Computed values

Compound, Symmetry, Case, Functional, Work function [eV]
Ti2Na2Sb2O, "I4/mmm, No. 139", "(101) face, terminated by half a layer of Na over Sb", r2SCAN, 3.57
Al7CuLa2, "P4mm, No. 99", "(112) face, terminated by half a layer of Al over CuAl", r2SCAN, 3.98